DySe2 (P4/nmm) by r²SCAN -> Dy 5d partial density of states at the Fermi level per eV per Dy atom 0.041, Se 4p partial density of states at the Fermi level per eV per Se atom 0.17
MnPtAuZn (I-4m2) by r²SCAN -> Mn 3d partial density of states at the Fermi level per eV per Mn atom 0.20, Pt 5d partial density of states at the Fermi level per eV per Pt atom 0.15, Au 5d partial density of states at the Fermi level per eV per Au atom 0.056, Zn 3d partial density of states at the Fermi level per eV per Zn atom 0.004
YbSbI6 (C2) by r2SCAN+rVV10 -> Yb 5d partial density of states at the Fermi level per eV per Yb atom 0.086, Yb 4f partial density of states at the Fermi level per eV per Yb atom 3.56, Sb 5s partial density of states at the Fermi level per eV per Sb atom 0.44, Sb 5p partial density of states at the Fermi level per eV per Sb atom 0.009, I 5p partial density of states at the Fermi level per eV per I atom 0.48
Sr6Rh2Pt (P-31m) by r²SCAN -> Sr 4d partial density of states at the Fermi level per eV per Sr atom 0.40, Rh 4d partial density of states at the Fermi level per eV per Rh atom 0.16, Pt 5d partial density of states at the Fermi level per eV per Pt atom 0.045
Ni3GaSn5 (C2/m) by r²SCAN -> Ni 3d partial density of states at the Fermi level per eV per Ni atom 0.24, Ga 4s partial density of states at the Fermi level per eV per Ga atom 0.063, Ga 4p partial density of states at the Fermi level per eV per Ga atom 0.18, Sn 5s partial density of states at the Fermi level per eV per Sn atom 0.057, Sn 5p partial density of states at the Fermi level per eV per Sn atom 0.24
ScHfAs2 (I41/amd) by r²SCAN -> Sc 3d partial density of states at the Fermi level per eV per Sc atom 0.45, Hf 5d partial density of states at the Fermi level per eV per Hf atom 0.78, As 4s partial density of states at the Fermi level per eV per As atom 0.005, As 4p partial density of states at the Fermi level per eV per As atom 0.10
Y2ScRhAl3Ge2 (Amm2) by r²SCAN -> Y 4d partial density of states at the Fermi level per eV per Y atom 0.44, Sc 3d partial density of states at the Fermi level per eV per Sc atom 0.55, Rh 4d partial density of states at the Fermi level per eV per Rh atom 0.26, Al 3p partial density of states at the Fermi level per eV per Al atom 0.16, Ge 4s partial density of states at the Fermi level per eV per Ge atom 0.011, Ge 4p partial density of states at the Fermi level per eV per Ge atom 0.076
Fe2CrAl (Fm-3m) by r²SCAN -> Fe 3d partial density of states at the Fermi level per eV per Fe atom 0.66, Cr 3d partial density of states at the Fermi level per eV per Cr atom 0.73, Al 3p partial density of states at the Fermi level per eV per Al atom 0.18